Calculated properties

formula, space group, functional, remark, result, measured
C11H10Cl2N2O9, P21212, r2SCAN+rVV10, -, energy above hull 678 meV/atom; cohesive energy 4.45 eV/atom; density 1.87 g/cm³, -
RbMnPaN3, P21/m, r²SCAN, -, energy above hull 28 meV/atom; cohesive energy 5.19 eV/atom; density 5.87 g/cm³; formation energy with spin-orbit coupling -1.087 eV/atom, -
Tl₃ZrSb₃S₈, R-3m, r2SCAN+rVV10, -, energy above hull 27 meV/atom; cohesive energy 3.74 eV/atom; density 5.58 g/cm³; formation energy with spin-orbit coupling -0.631 eV/atom, -
ZnSc2(SeO3)4, Pc, r²SCAN, -, energy above hull 0.0 meV/atom; cohesive energy 4.57 eV/atom; density 3.81 g/cm³, -
Sr₃SnSe₄, Pmm2, r2SCAN+rVV10, -, energy above hull 20 meV/atom; cohesive energy 4.40 eV/atom; density 4.85 g/cm³; formation energy with spin-orbit coupling -1.887 eV/atom, -
Ru(Se2O5)(SeO4), Cc, r²SCAN, -, energy above hull 60 meV/atom; cohesive energy 3.74 eV/atom; density 4.07 g/cm³, -
KZnInBr₄, P2₁/m, r2SCAN+rVV10, -, energy above hull 9 meV/atom; cohesive energy 2.82 eV/atom; density 4.03 g/cm³, -
Ba₂PtNpO₆, C2/m, r²SCAN, -, energy above hull 36 meV/atom; cohesive energy 5.80 eV/atom; density 8.18 g/cm³; formation energy with spin-orbit coupling -2.717 eV/atom, -
RbYMgBr6, P-31c, r2SCAN+rVV10, -, energy above hull 27 meV/atom; cohesive energy 3.73 eV/atom; density 3.53 g/cm³, -
BaCr₂(P₂O₇)₂, P-1, r2SCAN+U, -, energy above hull 0.0 meV/atom; density 3.54 g/cm³, -
27H-silicon carbide, -, r²SCAN, -, energy above hull 0.0 meV/atom; cohesive energy 6.44 eV/atom; density 3.22 g/cm³, "SiC (phase not stated): cohesive energy 283 kcal/mol, or 6.14 eV per atom (heat of vaporization); SiC (α, P63mc): density 3.214 g/cm³"
MoF5, Pbcm, r2SCAN+U+rVV10, -, energy above hull 9 meV/atom; density 3.64 g/cm³, "MoF5 (monoclinic, C2/m): density 3.44 g/cm³"
Na₆ZnF₈, Fm-3m, r²SCAN, -, energy above hull 2 meV/atom; cohesive energy 3.89 eV/atom; density 3.07 g/cm³, -
Cs₃PuCl₇, Cm, r2SCAN+rVV10, -, energy above hull 64 meV/atom; cohesive energy 3.67 eV/atom; density 3.78 g/cm³; formation energy with spin-orbit coupling -2.300 eV/atom, -
Tl4Si5O12, C2/c, r²SCAN, -, energy above hull 0.0 meV/atom; cohesive energy 5.55 eV/atom; density 5.39 g/cm³; formation energy with spin-orbit coupling -2.390 eV/atom, -
Er3CuGeS7, P63, r²SCAN, 4f levels left out, energy above hull 0.0 meV/atom; density 5.96 g/cm³, "density 6.0248 g/cm³ (hexagonal, calculated from X-ray cell)"
GaP2O6F, C2/c, r²SCAN, -, energy above hull 73 meV/atom; cohesive energy 5.06 eV/atom; density 3.21 g/cm³, -
PtSnS₄, C2/m, r2SCAN+rVV10, -, energy above hull 3 meV/atom; cohesive energy 4.15 eV/atom; density 5.84 g/cm³; formation energy with spin-orbit coupling -0.502 eV/atom, -
Na₃Ca₂UTe₆, C2/m, r2SCAN+rVV10, -, energy above hull 0.0 meV/atom; cohesive energy 3.75 eV/atom; density 5.04 g/cm³; formation energy with spin-orbit coupling -1.354 eV/atom, -
CdTcO₄, C2/c, r²SCAN, -, energy above hull 11 meV/atom; cohesive energy 4.58 eV/atom; density 6.20 g/cm³, -
LiCuSnS₃, P2₁/m, r²SCAN, -, energy above hull 57 meV/atom; cohesive energy 3.62 eV/atom; density 4.06 g/cm³; formation energy with spin-orbit coupling -0.687 eV/atom, -
Na2S4O6·2H2O, C2, r²SCAN, -, energy above hull 40 meV/atom; cohesive energy 3.85 eV/atom; density 2.12 g/cm³, -
Rb₂Ag₂PaSe₄, C2/m, r2SCAN+rVV10, -, energy above hull 0.0 meV/atom; cohesive energy 4.04 eV/atom; density 6.13 g/cm³; formation energy with spin-orbit coupling -1.183 eV/atom, -
NaAg₂SeCl₈, P2/m, r2SCAN+rVV10, -, energy above hull 64 meV/atom; cohesive energy 2.50 eV/atom; density 3.45 g/cm³, -
Rb₃PmEr₂S₆, C2/m, r2SCAN+rVV10, 4f levels left out, energy above hull 4 meV/atom; density 4.75 g/cm³, -
Rb₂InMoF₆, Fm-3m, r2SCAN+U, -, energy above hull 78 meV/atom; density 4.19 g/cm³, -
C₂₀H₁₁Br₂NO₂, P-1, r2SCAN+rVV10, -, energy above hull 290 meV/atom; cohesive energy 5.40 eV/atom; density 1.91 g/cm³, -
Lu₂O₂(CO₃) (lutetium oxycarbonate), Cmcm, r²SCAN, -, energy above hull 0.0 meV/atom; cohesive energy 6.81 eV/atom; density 7.98 g/cm³, -
Cs₂Ge₂S₅, C2/c, r2SCAN+rVV10, -, energy above hull 0.0 meV/atom; cohesive energy 3.74 eV/atom; density 3.39 g/cm³, -
Cs₄Zn₃F₁₀, Cmce, r²SCAN, -, energy above hull 0.0 meV/atom; cohesive energy 3.76 eV/atom; density 4.91 g/cm³, -
ordered CaTe₀.₅Se₀.₅, P4/mmm, r2SCAN+rVV10, -, energy above hull 49 meV/atom; cohesive energy 4.49 eV/atom; density 4.10 g/cm³; formation energy with spin-orbit coupling -2.077 eV/atom, -
CuMoTeO₆, P2₁2₁2, r2SCAN+rVV10, -, energy above hull 25 meV/atom; cohesive energy 4.78 eV/atom; density 5.53 g/cm³; formation energy with spin-orbit coupling -1.468 eV/atom, -